formula, symmetry, theory, compression modulus [GPa]
tetragonal CoNi5As, "P4/mmm, tetragonal", r2SCAN, 190
monoclinic Mo3Al2Ge4, "C2, monoclinic", r2SCAN, 178
TlSiS3, P-31m, PET-OMat-S+D3(BJ) (machine-learned potential), 25
cubic NbAlCo4, "F-43m, cubic", PBEsol, 241
monoclinic C10H8Cl2Fe, "C2/c, monoclinic", r2SCAN+rVV10, 14
orthorhombic BaAuZn, "Cmcm, orthorhombic", PBEsol, 45
sodium vanadium jarosite (NaV3(SO4)2(OH)6), -, r2SCAN+U, 61
CdHg4Se2STe2, Cm, PBEsol, 48
hexagonal Ca2Zn6Ge3, "P-62m, hexagonal", r2SCAN, 68
trigonal Cs3KHg2F9, "P-3m1, trigonal", r2SCAN+rVV10, 47
Ti3Si2, P4/mbm, r2SCAN, 153
orthorhombic perovskite strontium hafnate, "Pnma, orthorhombic", r2SCAN+rVV10, 171
monoclinic PbMg4Te2SSe2, "Cm, monoclinic", PET-OMAD-S (machine-learned potential), 53
tetragonal Mg2Sc2Au, "I4/mmm, tetragonal", PET-OMat-S (machine-learned potential), 53
tetragonal VNi5In, "P4/mmm, tetragonal", r2SCAN, 162
cubic YPd2In, "Fm-3m, cubic", r2SCAN, 114